Within r2SCAN, La$_3$Ce$_4$Th$_4$ (I4/mmm, tetragonal) is found to have a density of 9.29 g/cm³, a cohesive energy of 4.65 eV/atom and a states at Fermi level of 1.568 per eV per atom.

YMo2B6 (Immm) (element: Y) was studied in PET-MAD, harmonic (on a structure that the potential relaxed and DFT didn't), where its lowest optical phonon at Γ (negative if imaginary) by a learned potential equals 98 cm⁻¹, its highest phonon at Γ without the LO shift by a learned potential equals 869 cm⁻¹, its lowest phonon among the waves that double the cell (negative if imaginary) by a learned potential equals 68 cm⁻¹, its most imaginary phonon (negative, or 0 if there is none) by a learned potential equals 0 cm⁻¹, its top of the phonon spectrum by a learned potential equals 869 cm⁻¹ and its mean phonon frequency by a learned potential equals 442 cm⁻¹.

Within PBE, the (100) surface of β-Ga2O3 (C2/m) (17.9 Å film) (remark: doubtful: it includes the strain energy of another functional's geometry) is found to have a surface energy of 0.4 J/m².

Within PBE, Na4SnO3 (Cc) is found to have a density of 3.10 g/cm³ and a cohesive energy of 3.50 eV/atom.

Within HSE06, hafnium molybdate (HfMo$_2$O$_8$) (P$\bar{3}$m1, trigonal) is found to have a calculated least direct gap of 4.87 eV.

PtGa2Se4 (I4/m) was studied in r2SCAN+rVV10, where its energy of formation equals -0.6 eV per atom.

Within MACE-MPA-0 (machine-learned potential), TiMoN (R3m, rhombohedral) is found to have a volume of 12 Å³ per atom.

Within PBE, Mo$_3$Ag (Pm$\bar{3}$m, cubic) is found to have a lowest optical phonon at the zone centre (negative if imaginary) of 148.0 cm⁻¹.

D022 NbAl3 (I4/mmm) was studied in PBEsol, where its density of states within about 0.2 eV of the Fermi level equals 0.133 states/eV per atom, its resistivity times mean free path, ρλ (mean over directions) equals 74.04 10⁻¹⁶ Ω m² and its resistivity times mean free path, ρλ (in the basal plane) equals 78.92 10⁻¹⁶ Ω m².

VCoB$_2$ (Amm2, orthorhombic) (no spin) was studied in r2SCAN, where its density equals 6.50 g/cm³, its cohesive energy equals 5.91 eV/atom and its states at Fermi level equals 0.736 per eV per atom.

HfZr$_2$N$_3$ (I4/mmm, tetragonal) was studied in LDA, where its energy of formation equals -2.2 eV per atom.

Within PBEsol, alpha-lithium nitride is found to have a lattice constant a of 3.608 Å, a lattice constant c of 3.846 Å, a density of 1.334 g/cm³, a mean distance to the nearest neighbour of 2.003 Å and a shortest distance between two atoms of 1.923 Å. Experiment gives it a = 3.66, c = 3.89 Å (P6/mmm) and a density of 1.27 g/cm³ (hexagonal, 298 K).

A nanosheet of VAsBr (two layers, turned 180°, As over a hollow) was studied in LDA, where its density of states within about 0.2 eV of the Fermi level equals 1.003 states/eV per atom, its spin polarisation near the Fermi level equals -13.60 % and its largest spin moment on one atom equals 0.462 μB.

Within PET-OMat, anharmonic (SCPH), static frequency at 300 K (on a structure that the potential relaxed and DFT didn't), LuAcCl$_6$ (P$\bar{6}$, hexagonal) (temperature: 300) is found to have a static frequency of the lowest optical mode at Γ at 300 K by SCPH in a learned potential of 34 cm⁻¹.

Within r2SCAN+rVV10, ZrTe4 (P4/mcc) is found to have a volume of 32 Å³ per atom.

BaLaRh$_2$Si$_2$ (Pmma, orthorhombic) was studied in r2SCAN+rVV10, where its energy of formation equals -0.6 eV per atom.

double perovskite Sr$_2$CdTeO$_6$ was studied in DD-r2SCANH with spin-orbit coupling, where its excess of the least direct gap over the band gap by DD-r2SCANH equals 0.03 eV.

Within r2SCAN, RhNiAg2 (P4/mmm) is found to have a density of states within about 0.2 eV of the Fermi level of 1.008 states/eV per atom, a mean Fermi velocity of 3.417 10⁵ m/s, a spin polarisation near the Fermi level of -64.79 % and a largest spin moment on one atom of 0.926 μB.

Within r2SCAN+rVV10, fluorite-type BaBr2 (Fm-3m) is found to have a density of 4.39 g/cm³, an energy above competing phases of 23 meV/atom and a cohesive energy of 4.26 eV/atom. As measured, BaBr2 (C23, Pnma) has a density of 4.781 g/cm³. As measured, BaBr2 (Pnma) has a cohesive energy of 275.8 kcal/mol.

KCoFeS$_2$ (I$\bar{4}$m2, tetragonal) was studied in r2SCAN, where its energy of formation equals -0.8 eV per atom.

quaternary Heusler VMnCoAl (F-43m) was studied in PBE, where its volume equals 12 Å³ per atom.

UHfC$_2$ (I4$_1$/amd, tetragonal) was studied in r2SCAN, where its net moment equals 0.0 μB per atom.

KNa$_2$Ag$_3$As$_2$ (R$\bar{3}$m, rhombohedral) was studied in HSE06 under pressure (with r2SCAN's cells and pressures), where its HSE06 gap's slope with the logarithm of the volume equals 2.21 eV and its least direct HSE06 gap's slope with the logarithm of the volume equals 2.66 eV.

KBa$_4$Nb$_3$S$_{12}$ (P$\bar{1}$, triclinic) was studied in r2SCAN+rVV10, where its net moment equals 0.0 μB per atom.